{"compound": "La3N4Nb2P2", "space_group": "I4/mmm", "method": "r2SCAN", "width of hyperbolic range [eV]": 0.42, "mean interband ε2 from 800 to 2500 nm": 3.5}